Calculated properties

Task: estimate the PBEsol result for CaY2Ag2S5 (Cm).
Answer: formation energy from the elements -1.5 eV per atom